Calculated properties

triclinic Bi4V2O11 (P1); r2SCAN; shear modulus μ: 15.9 GPa; tensile modulus: 40.1 GPa; negative ratio of transverse to axial strain: 0.26; crystallographic density Dx: 6.20 g/cm³; modulus of hydrostatic compression: 26.3 GPa; universal anisotropy index A^U: 1.2
monoclinic PTeSe3 (P21/m); r²SCAN+rVV10; shear modulus μ: 12 GPa; tensile modulus: 30 GPa
Ta4GaAlC2 (P-6m2); r2SCAN; shear modulus μ: 126 GPa; tensile modulus: 315 GPa; negative ratio of transverse to axial strain: 0.25; crystallographic density Dx: 12.3 g/cm³; modulus of hydrostatic compression: 210 GPa; universal anisotropy index A^U: 0.20
Ni3Sn2Sb (Cmcm); r2SCAN; shear modulus μ: 59 GPa; tensile modulus: 153 GPa
rhombohedral Sc4Ru2PdZn (R-3m); r2SCAN; shear modulus μ: 47.9 GPa; tensile modulus: 128 GPa; negative ratio of transverse to axial strain: 0.33; crystallographic density Dx: 6.75 g/cm³; modulus of hydrostatic compression: 128 GPa; universal anisotropy index A^U: 0.16
312 MAX phase Ti3SnC2; r2SCAN; shear modulus μ: 123 GPa; tensile modulus: 297 GPa; vs experiment: Young's modulus 245 GPa (312 MAX phase, 298 K, mean over grain orientations, nanoindentation)
ScMn6AlGe5 (P-6m2); r2SCAN; shear modulus μ: 97 GPa; tensile modulus: 230 GPa
tetragonal Ti4TaGe3 (I4/mcm); r2SCAN; shear modulus μ: 74.7 GPa; tensile modulus: 192 GPa; negative ratio of transverse to axial strain: 0.29; crystallographic density Dx: 7.60 g/cm³; modulus of hydrostatic compression: 150 GPa; universal anisotropy index A^U: 1.0
tetragonal Sc2Ir4GaSi3 (P-4m2); r2SCAN; shear modulus μ: 44.3 GPa; tensile modulus: 124 GPa; negative ratio of transverse to axial strain: 0.39; crystallographic density Dx: 10.5 g/cm³; modulus of hydrostatic compression: 195 GPa; universal anisotropy index A^U: 0.47
monoclinic La8IrPd2 (C2/m); r2SCAN; shear modulus μ: 15.7 GPa; tensile modulus: 40.2 GPa; negative ratio of transverse to axial strain: 0.28; crystallographic density Dx: 6.96 g/cm³; modulus of hydrostatic compression: 29.5 GPa; universal anisotropy index A^U: 0.48
tetragonal ZnBeSe2 (I-42d); r2SCAN; shear modulus μ: 41 GPa; tensile modulus: 104 GPa
cubic tin(IV) sulfide (Fd-3m); r2SCAN; shear modulus μ: 29.9 GPa; tensile modulus: 73.4 GPa; negative ratio of transverse to axial strain: 0.23; crystallographic density Dx: 4.27 g/cm³; modulus of hydrostatic compression: 44.7 GPa; universal anisotropy index A^U: 0.47; vs experiment: SnS2 (berndtite, P-3m1): bulk modulus 29 GPa (single crystal, linear P-V fit to 5 GPa, static compression); SnS2 (hexagonal, P-3m1): density 4.5 g/cm³
tetragonal LaCoRuSi2 (I-4m2); r2SCAN; shear modulus μ: 83.4 GPa; tensile modulus: 204 GPa; negative ratio of transverse to axial strain: 0.22; crystallographic density Dx: 6.94 g/cm³; modulus of hydrostatic compression: 116 GPa; universal anisotropy index A^U: 0.60
KLaFe(CN)6 (P-31c); r2SCAN; shear modulus μ: 11.8 GPa; tensile modulus: 31.3 GPa; negative ratio of transverse to axial strain: 0.33; crystallographic density Dx: 2.36 g/cm³; modulus of hydrostatic compression: 30.3 GPa; universal anisotropy index A^U: 1.4
tetragonal CsSc4FePtTe2 (P4/mmm); r2SCAN; shear modulus μ: 23 GPa; tensile modulus: 56 GPa
tetragonal ScCu2 (I4/mmm); r2SCAN; shear modulus μ: 46.8 GPa; tensile modulus: 123 GPa; negative ratio of transverse to axial strain: 0.32; crystallographic density Dx: 6.42 g/cm³; modulus of hydrostatic compression: 112 GPa; universal anisotropy index A^U: 1.4
rhombohedral Sc2HfRh4Zn (R-3m); r2SCAN; shear modulus μ: 67.4 GPa; tensile modulus: 178 GPa; negative ratio of transverse to axial strain: 0.32; crystallographic density Dx: 9.78 g/cm³; modulus of hydrostatic compression: 169 GPa; universal anisotropy index A^U: 0.01
trigonal Bi2CdO6 (P321); r2SCAN; shear modulus μ: 42.2 GPa; tensile modulus: 113 GPa; negative ratio of transverse to axial strain: 0.34; crystallographic density Dx: 8.32 g/cm³; modulus of hydrostatic compression: 120 GPa; universal anisotropy index A^U: 0.14
BaSb2B4O12 (C2/c); r2SCAN; shear modulus μ: 48.7 GPa; tensile modulus: 123 GPa; negative ratio of transverse to axial strain: 0.26; crystallographic density Dx: 4.56 g/cm³; modulus of hydrostatic compression: 79.3 GPa; universal anisotropy index A^U: 2.2
orthorhombic Mg2AuAs (Amm2); r2SCAN; shear modulus μ: 28.1 GPa; tensile modulus: 74.8 GPa; negative ratio of transverse to axial strain: 0.33; crystallographic density Dx: 6.89 g/cm³; modulus of hydrostatic compression: 72.6 GPa; universal anisotropy index A^U: 1.2
tetragonal Y3Pd2Ag (P4/mmm); r2SCAN; shear modulus μ: 31.5 GPa; tensile modulus: 84.4 GPa; negative ratio of transverse to axial strain: 0.34; crystallographic density Dx: 7.32 g/cm³; modulus of hydrostatic compression: 87.1 GPa; universal anisotropy index A^U: 0.02
tetragonal Mo5Ge3 (I4/mcm); r2SCAN; shear modulus μ: 106 GPa; tensile modulus: 275 GPa; negative ratio of transverse to axial strain: 0.30; crystallographic density Dx: 9.64 g/cm³; modulus of hydrostatic compression: 231 GPa; universal anisotropy index A^U: 0.08
cubic Zn3MnS4 (P-43m); r2SCAN; shear modulus μ: 29.6 GPa; tensile modulus: 78.4 GPa; negative ratio of transverse to axial strain: 0.32; crystallographic density Dx: 3.91 g/cm³; modulus of hydrostatic compression: 73.6 GPa; universal anisotropy index A^U: 0.86
hexagonal RbBaSnNbO6 (P63mc); r2SCAN; shear modulus μ: 55 GPa; tensile modulus: 142 GPa
monoclinic Ba2Ru2Si2C (C2/m); r2SCAN; shear modulus μ: 36.0 GPa; tensile modulus: 91.0 GPa; negative ratio of transverse to axial strain: 0.26; crystallographic density Dx: 5.76 g/cm³; modulus of hydrostatic compression: 61.0 GPa; universal anisotropy index A^U: 0.66
orthorhombic SrMgZn2 (Pnma); r2SCAN; shear modulus μ: 17.8 GPa; tensile modulus: 46.2 GPa; negative ratio of transverse to axial strain: 0.30; crystallographic density Dx: 4.07 g/cm³; modulus of hydrostatic compression: 37.6 GPa; universal anisotropy index A^U: 0.61
VW5Ir6 (Immm); r2SCAN; shear modulus μ: 194 GPa; tensile modulus: 491 GPa; negative ratio of transverse to axial strain: 0.27; crystallographic density Dx: 20 g/cm³; modulus of hydrostatic compression: 349 GPa; universal anisotropy index A^U: 0.77
hexagonal Zr3FeAl3Sn2 (P-62m); r2SCAN; shear modulus μ: 61.9 GPa; tensile modulus: 156 GPa; negative ratio of transverse to axial strain: 0.26; crystallographic density Dx: 6.28 g/cm³; modulus of hydrostatic compression: 108 GPa; universal anisotropy index A^U: 0.45
orthorhombic Sr4AuZn3 (Pmm2); r2SCAN; shear modulus μ: 10.6 GPa; tensile modulus: 28.3 GPa; negative ratio of transverse to axial strain: 0.34; crystallographic density Dx: 5.00 g/cm³; modulus of hydrostatic compression: 29.0 GPa; universal anisotropy index A^U: 0.51
tetragonal LuThMn18Co20 (I4/m); r2SCAN; shear modulus μ: 105 GPa; tensile modulus: 264 GPa
CuAl2Si2O7F2 (Pnma); r2SCAN; shear modulus μ: 85.6 GPa; tensile modulus: 213 GPa; negative ratio of transverse to axial strain: 0.24; crystallographic density Dx: 3.63 g/cm³; modulus of hydrostatic compression: 136 GPa; universal anisotropy index A^U: 0.25
Cr3GaC2 (P63/mmc); r2SCAN; shear modulus μ: 65.8 GPa; tensile modulus: 172 GPa; negative ratio of transverse to axial strain: 0.31; crystallographic density Dx: 6.35 g/cm³; modulus of hydrostatic compression: 149 GPa; universal anisotropy index A^U: 1.4